Simulation summary

We ran r²SCAN+rVV10 on the KAu3SnSi2Te6 (02-21) surface (#146) and found that its surface energy per unit area is 0.3 J/m².
When electron carriers in stage-1 RbC8 is calculated with r²SCAN + spin-orbit coupling (remark: The undoped crystal's own electrons and holes change the coefficient by 10 μV/K or more up to 10²⁰ per cm³ at 300 K, up to 10²⁰ at 600 K and up to 10²¹ at 900 K, and the second set's often at heavier doping and lower temperature too. Those values hang on the overlap, and on giving electrons and holes the same relaxation time. r2SCAN can close a real gap. HSE06 gives these bands no gap), the maximum PF/τ at 600 K is 5.9 ×10¹⁰ W/(m K² s) and the maximum PF/τ at 900 K is 13 ×10¹⁰ W/(m K² s).
We ran r²SCAN + spin-orbit coupling on GaRhS3 (#62) and found that its undoped a-axis Seebeck coefficient at 900 K is -215 μV K⁻¹ and its Seebeck coefficient S_c of the undoped material at 900 K is 154 μV K⁻¹.
When MoNi5Si6 (#99) is calculated with r²SCAN, the cell volume per atom is 12 Å^3/atom.
We ran r²SCAN+rVV10 shifted to the HSE06 gap on RbAgSrCl4 (#11) and found that its static refractive index n(0) is 1.71, its electronic contribution to the dielectric constant is 2.91, its real refractive index (589 nm) is 1.73, its Δn (long-wavelength limit) is 0.045, its Δn(589 nm) is 0.048 and its constringence is 42.
We ran r²SCAN+rVV10 on NbSe2Cl2 (P-1) (at 600 K) and found that its κ_lat is 2.2 W/m-K, its lattice thermal conductivity without isotope scattering is 2.2 W/m-K, its lattice thermal conductivity at a grain size of 100 nm is 1.7 W/m-K, its lattice thermal diffusivity is 1.3 mm²/s, its heat capacity at constant volume (C_v) is 1.71 MJ/(m³ K) and its heat-capacity-weighted phonon–phonon linewidth in per cent of frequency is 3.2.
When BaCa2ZnS4 (#63) is calculated with r²SCAN, the compression modulus is 55 GPa.
When Cs3Rb2H5 (#12) is calculated with r²SCAN + spin-orbit coupling, the energy separation of the spin-split valence bands is 0.00 meV, the valence-band spin-splitting coefficient α is 0.00 eV Å, the CB spin splitting is 0.00 meV and the k-linear conduction-band spin-splitting coefficient is 0.00 eV Å.
We ran HSE06 on the K2AlF5 (110) surface (#123) (outermost layer a half layer of K, subsurface F, from the bulk band edges) and found that its surface electron affinity (EA) is -1.6 eV.
When YScIr (#12) is calculated with r²SCAN, the 4d-projected local density of states at the Fermi level per eV per yttrium atom is 1.19, the 3d-projected local density of states at the Fermi level per eV per scandium atom is 0.77 and the 5d-projected local density of states at the Fermi level per eV per iridium atom is 0.22.
When β-Al0.5Ga1.5O3/β-Al0.5In0.25Ga1.25O3, strained to β-Al0.5In0.25Ga1.25O3 (010) is calculated with a dielectric-dependent hybrid + spin-orbit coupling, the electron barrier from β-Al0.5Ga1.5O3 into β-Al0.5In0.25Ga1.25O3 is -0.223 eV, the calculated band gap E_g of β-Al0.5Ga1.5O3 is 5.390 eV and the calculated band gap E_g of β-Al0.5In0.25Ga1.25O3 is 5.135 eV.
Experimentally, CsN3 (I4/mcm) has a formation enthalpy of -2.4 kcal/mol, or -0.026 eV/atom (298 K). We ran r²SCAN on tetragonal CsN3 and found that its formation energy is -0.2 eV atom⁻¹.